## Ti6CN5 in P-3m1
HSE06 results
remark: without LO-TO splitting
ω_max(Γ): 697 1/cm

## CoMn₂S₄ in C2/m, No. 12
r²SCAN results
Co-projected ⟨ωph⟩: 119 1/cm
Mn-projected ⟨ωph⟩: 180 1/cm
S-projected ⟨ωph⟩: 227 1/cm